Computed values

Crystal, Space group, Case, Theory, c-axis resistivity scaling figure of merit (ρ_0λ) [10⁻¹⁶ Ω m²]
niobium nickel germanide NbNiGe, P6_3mc, in the ZrNiGe lattice, DFT (r2SCAN), 9.595
BaIn5, P6/mmm, -, DFT (r2SCAN), 29.05
PdAgSn4, P4/mmm, -, DFT (PBEsol), 10.12
scandium zirconium germanide ScZrGe, P4/nmm, -, DFT (r2SCAN), 43.23